Computed values

[DFT-PBEsol] MoCrAl2B2 (Amm2, no. 38): magnetic moment = 0.0 μB/atom
[DFT-r2SCAN] EuI3 (P6_3/m, no. 176): magnetic moment = 1.5 μB/atom
[DFT-r2SCAN] Zr2Fe2Co15 (R-3m, no. 166): magnetic moment = 1.5 μB/atom
[DFT-r2SCAN] Ag3Zn5Al3 (R3m): magnetic moment = 0.0 μB/atom
[DFT-r2SCAN] Sc2Ti2ON2 (R-3m, no. 166): magnetic moment = 0.0 μB/atom
[DFT-r2SCAN] VFe3Pt12 (P4/mmm, no. 123): magnetic moment = 0.4 μB/atom
[DFT-r2SCAN] HfTaN3 (R-3, no. 148): magnetic moment = 0.0 μB/atom
[DFT-r2SCAN] Ge3MoN3 (C2/c, no. 15): magnetic moment = 0.0 μB/atom
[DFT-PBEsol] Rb4MoS4 (P-43m), +3.6% shear strain between [110] and [001]: magnetic moment = 0.2 μB/atom
[WC] Rb2LiCrI6 (P-3m1, no. 164): magnetic moment = 0.3 μB/atom
[DFT-r2SCAN] beta-KSiH3 (Pnma, no. 62): magnetic moment = 0.0 μB/atom
[HSE06+D3] InS (P6_3/mmc, no. 194): magnetic moment = 0.0 μB/atom
[r²SCAN+rVV10] CuInCrTe3 (P2_1/m, no. 11): magnetic moment = 0.0 μB/atom
[r²SCAN+U+rVV10] KCoBr2F (P2_1/m, no. 11): magnetic moment = 0.0 μB/atom
[r²SCAN+rVV10] K2UNpS4 (P2/m, no. 10): magnetic moment = 0.0 μB/atom
[DFT-r2SCAN] La5CuBi3 (P6_3/mcm, no. 193) (remark: the magnetic order is undecided): magnetic moment = 0.3 μB/atom